First-principles data

1. CaHI in P4/nmm, at 300 K: r2SCAN+rVV10 intragranular κ_lat along the a axis (grain size 100 nm) 3.4 W m-1 K-1, phonon thermal conductivity in the b direction inside one 100 nm grain 3.4 W m-1 K-1, lattice thermal conductivity along the c axis within a single 100 nm grain 0.50 W m-1 K-1
2. Hg2CdSe2S in Cmc2_1, hole transport: r2SCAN+SOC (remark: The undoped crystal's own electrons and holes change the coefficient by 10 μV/K or more up to 10¹⁹ per cm³ at 300 K, up to 10¹⁹ at 600 K and up to 10²⁰ at 900 K, and the second set's often at heavier doping and lower temperature too. Those values, of which some even have their sign reversed, hang on the gap, and on giving electrons and holes the same relaxation time. r2SCAN usually makes a gap too narrow. HSE06 gives these bands a gap of 0.54 eV) S at carrier concentration 1e+18 cm⁻³ and T = 600 K -95 uV/K, S at carrier concentration 1e+19 cm⁻³ and T = 600 K 102 uV/K, S at carrier concentration 1e+20 cm⁻³ and T = 600 K 229 uV/K, S at carrier concentration 1e+21 cm⁻³ and T = 600 K 99 uV/K
3. Sn3SSeTe in Cm: r2SCAN volume 28.8 Å³ per atom
4. Sr2Ge2Se5 in P2_1/c, V_Ge center, site 4e at 0.49 0.02 0.69: r2SCAN+rVV10 with HSE06 band edges (remark: further charges may be stable) (+2/0) defect level above the top of the valence band 0.87 eV, (+2/0) defect level below the bottom of the conduction band 1.28 eV, (0/-1) defect level above the top of the valence band 1.41 eV, (0/-1) defect level below the bottom of the conduction band 0.74 eV, (-1/-2) defect level above the top of the valence band 1.51 eV, (-1/-2) defect level below the bottom of the conduction band 0.64 eV
5. Ta2Ni3S8 in Pbam, F_S center, site 4h at 0.08 0.36 0.5: HSE06 (remark: further charges may be stable) (+1/0) defect level above the top of the valence band 0.30 eV, (+1/0) defect level below the bottom of the conduction band 0.79 eV
6. Ag2CuCoO4 in P2/m: r2SCAN+U shifted to the HSE06 gap refractive index along c* at a wavelength of 589 nm 3.22, refractive index n_b at 589 nm 3.45, refractive index n_a at 589 nm 3.76
7. IrSn in Pm-3m: r2SCAN N(E) within ~0.4 eV of E_F 0.847 states/eV per atom, relative energy E_rel (reference: Cmcm structure) 400.3 meV atom⁻¹
8. Na2MgSi5O12 in P2/c, Si_Mg center: HSE06 (remark: further charges may be stable) (+2/+1) defect level above the top of the valence band 4.32 eV, (+2/+1) defect level below the bottom of the conduction band 2.69 eV, (+1/0) defect level above the top of the valence band 4.64 eV, (+1/0) defect level below the bottom of the conduction band 2.36 eV
9. La2PbTiO6 in R3: HSE06+BSE (remark: doubtful) binding energy E_b of the lowest-energy direct exciton 0.551 eV, lowest dipole-allowed exciton energy 3.223 eV, strong-absorption onset (α = 10 μm⁻¹) 3.139 eV, optical reflectance for 589 nm light 17.47 %, RI at 589 nm 2.436
10. L1₂-ordered Pt3Ag: HISS lowest zone-center optical phonon frequency (negative if imaginary) 128.7 cm^-1
11. MgCrF5 in P2_1/c: r2SCAN+SOC magnetic polarization J (spin only) 0.42 T
12. Mg2MoN3 in C2/c: r2SCAN volume 11.7 Å³ per atom
13. YZr3F15 in P-1: r2SCAN energy above the convex hull 0.0 meV atom⁻¹, cohesive energy E_c 5.95 eV atom⁻¹, crystal density 4.29 g/cm3
14. Fe8Sn2B3 in Pmmn: r2SCAN density of states at the Fermi energy including spin-orbit interaction 0.49 per eV per atom
15. Ca2SnGe in P2_1/m: r2SCAN volume 27.5 Å³ per atom
16. C4H7K3O12P2 in P-1: r2SCAN+rVV10 E_form -1.50 eV atom⁻¹
17. Ga2S3 in Cm: r2SCAN+rVV10 energy above the convex hull 21 meV atom⁻¹, cohesive energy E_c 3.85 eV atom⁻¹, crystal density 3.34 g/cm3; vs experimental value: Ga2S3 (Cc): cohesive energy 3.92 eV per atom (heats of formation); Ga2S3 (hexagonal): density 3.7 g/cm³
18. chalcopyrite CuInS2(101) surface in I-42d, Cu termination above S, from the bulk band edges: r2SCAN surface IP 5.25 eV; vs experimental value: CuInS2 (I-42d): surface ionisation energy 5.05 eV
19. CsZnSb in P6_3/mmc: LDA calculated energy gap 0.38 eV
20. C12H10Br2N2 in P21/c: r2SCAN+rVV10 principal component of the electric field gradient at the nitrogen site -9.63 ×10²¹ V/m², N-site field-gradient asymmetry parameter 0.25, abs(C_Q) for N 4.76 MHz, highest ν_NQR(N) 3.87 MHz, principal component of the electric field gradient at the bromine site 70.8 ×10²¹ V/m², Br-site field-gradient asymmetry parameter 0.06
21. Mg2SnGeN4 in Pmn2_1: PBEsol lowest zone-center optical phonon frequency (negative if imaginary) 101.5 cm^-1, mean high-frequency relative permittivity 5.675, direction-averaged n(0) 2.382
22. Eu2Ir2O7 in Fd-3m: r2SCAN mean atoms-in-molecules (AIM) charge on Eu 2.01 e, mean atoms-in-molecules (AIM) charge on Ir 1.86 e, mean atoms-in-molecules (AIM) charge on O -1.10 e
23. TiNbNi14 in P4/mmm: r2SCAN energy above the convex hull 40 meV atom⁻¹, cohesive energy E_c 4.91 eV atom⁻¹, crystal density 8.96 g/cm3
24. Y3ScO6 in Cmc2_1, Ni_Sc center: r2SCAN with HSE06 band edges (+3/+2) defect level below the bottom of the conduction band 5.38 eV, (+2/+1) defect level above the top of the valence band 0.43 eV, (+2/+1) defect level below the bottom of the conduction band 4.96 eV, (+1/0) defect level above the top of the valence band 0.96 eV, (+1/0) defect level below the bottom of the conduction band 4.43 eV